Computed values

r2SCAN+rVV10 with HSE06 band edges predicts that the face-centered cubic Rh(111)/monoclinic Lu₂SiO₅(111̄) contact (remark: this method failed a lab check: a barrier's change between two metals on one substrate) has an electron barrier of 2.92 eV and a hole barrier of 3.60 eV.
r2SCAN gives Sc3Mg4Au4 (Immm) (remark: metallic, and in good metals electrons carry most of the heat) a bulk over shear modulus of 2.67, a longitudinal sound speed of 4.02 km/s, a transverse sound speed of 2.01 km/s, a mean sound speed of 2.25 km/s, a Debye temperature of 246 K and a minimum lattice thermal conductivity of 0.60 W/(m K).
r2SCAN gives Sr₂Ir₃As₄ (Fmmm) an energy of formation of -0.71 eV/atom.
HSE12 gives Na₂Pb₂S₃ (C2/m) ([001] axis strained uniaxially by +1.5%) a calculated band gap of 2.13 eV.